| formula | symmetry | system | functional | remark | formation energy [eV] |
|---|---|---|---|---|---|
| oxide argyrodite Li6PO5Br | - | neutral O self-interstitial (O_i), 52-atom cell, chemical potentials of the pure elements | DFT-PBEsol | doubtful: the run may have ended in a false, metastable or unconverged electronic or spin state | 4.49 |
| Zn2Ge3O8 | P4332 | neutral O vacancy, site 24e at 0.1 0.14 0.4, O-rich | DFT-r2SCAN | - | 4.27 |
| TaNbN | P4/nmm, #129 | neutral vacancy on the N sublattice (VN), N-rich | DFT-r2SCAN | - | 2.62 |
| Ir7Pt | Fm-3m | neutral O interstitial, 32-atom cell, Pt-rich | DFT (LDA) | doubtful: it includes the strain energy of another functional's geometry | 1.78 |
| Ta3MoS6Se2 | Imm2, #44 | neutral vacancy on the Ta sublattice (VTa) (next to 4 S and 2 Se), 24-atom cell, chemical potentials of the pure elements | rVV10 | - | 5.43 |
| In8Te3Se3S2 | Pm, #6 | neutral In-on-Te antisite defect (InTe) (site 2 of 3), 32-atom cell, chemical potentials of the pure elements | DFT-r2SCAN | doubtful: it includes the strain energy of another functional's geometry | 2.42 |
| BaIrZnIn | R3m, #160 | neutral Ba self-interstitial (Ba_i), 32-atom cell, chemical potentials of the pure elements | r2SCAN+rVV10 | - | 1.11 |
| Sc3InGa2N6 | Amm2, #38 | neutral vacancy on the Ga sublattice (VGa) (site 2 of 2), 24-atom cell, chemical potentials of the pure elements | DFT-r2SCAN | - | 5.10 |
| rosiaite-type CaSb2O6 | - | neutral vacancy on the Sb sublattice (VSb), Sb-rich | DFT-r2SCAN | - | 11.57 |
| TaPNCl7 | P21/c, #14 | neutral vacancy on the Ta sublattice (VTa), Ta-rich | r2SCAN+rVV10 | - | 10.28 |
| Hf3Rh2In3 | P31m | neutral In vacancy, 48-atom cell, from the pure elements | AM05 | doubtful: it includes the strain energy of another functional's geometry | 2.46 |
| Y6ScAlN8 | R-3m, #166 | neutral Sc-on-Y antisite defect (ScY) (site 3 of 3), 48-atom cell, chemical potentials of the pure elements | DFT (LDA) | doubtful: it includes the strain energy of another functional's geometry | -0.12 |
| Sr5Nb4O15 | P-3c1, #165 | neutral vacancy on the Sr sublattice (VSr), 4d site at (1/3, 2/3, 0.03), Sr-rich limit | DFT-r2SCAN | - | 9.44 |
| Nb3Bi | Pm-3n, #223 | neutral vacancy on the Nb sublattice (VNb), 32-atom supercell, Bi-rich conditions | PET-MAD-S 1.6 (machine-learned potential) | - | 1.89 |
| Pt2SnBi | P-6m2, #187 | neutral Bi-on-Pt antisite defect (BiPt), 32-atom cell, chemical potentials of the pure elements | DFT-r2SCAN | - | 2.84 |
| BiNbO4 | Pnna | neutral Bi vacancy, Bi-rich | DFT-r2SCAN | - | 6.78 |